Q: What does r²SCAN and r²SCAN+rVV10 give for POF (#4)?
A: The max. EO coefficient rij is 6.60 pm/V, the largest EO figure of merit n³r is 31.4 pm/V and the maximum electro-optic figure of merit n³r/ε (ε along the field) is 6.63 pm/V.

Task: estimate the r2SCAN result for Ba₄CaCu₂O₆(CO₃) (#38).
Answer: max. EO coefficient rij 0.97 pm/V, largest EO figure of merit n³r 7.24 pm/V and maximum electro-optic figure of merit n³r/ε (ε along the field) 0.52 pm/V

Q: What does r²SCAN and r²SCAN+rVV10 give for Se₂F (#1)?
A: The max. EO coefficient rij is 35.7 pm/V, the largest EO figure of merit n³r is 1004 pm/V and the maximum electro-optic figure of merit n³r/ε (ε along the field) is 67.8 pm/V.

Task: estimate the r²SCAN+rVV10 result for BaSn₂O₂(OH)₂ (#11).
Answer: max. EO coefficient rij 0.00 pm/V, largest EO figure of merit n³r 0.00 pm/V and maximum electro-optic figure of merit n³r/ε (ε along the field) 0.00 pm/V

Task: estimate the r2SCAN result for AgMg₂AlS₄ (#121).
Answer: max. EO coefficient rij 0.66 pm/V, largest EO figure of merit n³r 6.29 pm/V and maximum electro-optic figure of merit n³r/ε (ε along the field) 0.93 pm/V

Task: estimate the r2SCAN result for Ca₂ZnO₃ (#36).
Answer: max. EO coefficient rij 2.64 pm/V, largest EO figure of merit n³r 16.8 pm/V and maximum electro-optic figure of merit n³r/ε (ε along the field) 1.23 pm/V

Q: What does r²SCAN and r²SCAN+rVV10 give for MoO2Cl2·H2O (Pmn21)?
A: The max. EO coefficient rij is 1.48 pm/V, the largest EO figure of merit n³r is 8.83 pm/V and the maximum electro-optic figure of merit n³r/ε (ε along the field) is 1.70 pm/V.

Task: estimate the r²SCAN and r²SCAN+rVV10 result for BaGa2SiSe6 (P1).
Answer: max. EO coefficient rij 4.78 pm/V, largest EO figure of merit n³r 73.2 pm/V and maximum electro-optic figure of merit n³r/ε (ε along the field) 6.15 pm/V

Q: What does r2SCAN give for MgZn₂WN₄ (#121)?
A: The max. EO coefficient rij is 2.59 pm/V, the largest EO figure of merit n³r is 36.0 pm/V and the maximum electro-optic figure of merit n³r/ε (ε along the field) is 3.18 pm/V.

Task: estimate the r²SCAN+rVV10 result for K3AsS4 (Pnma).
Answer: max. EO coefficient rij 0.00 pm/V, largest EO figure of merit n³r 0.00 pm/V and maximum electro-optic figure of merit n³r/ε (ε along the field) 0.00 pm/V

Q: What does r2SCAN give for ZrTiO4 (P21212)?
A: The max. EO coefficient rij is 11.7 pm/V, the largest EO figure of merit n³r is 153 pm/V and the maximum electro-optic figure of merit n³r/ε (ε along the field) is 1.81 pm/V.

Q: What does r2SCAN give for Bi₁₄O₁₆(SeO₄)₅ (#5)?
A: The max. EO coefficient rij is 1.81 pm/V, the largest EO figure of merit n³r is 18.7 pm/V and the maximum electro-optic figure of merit n³r/ε (ε along the field) is 0.65 pm/V.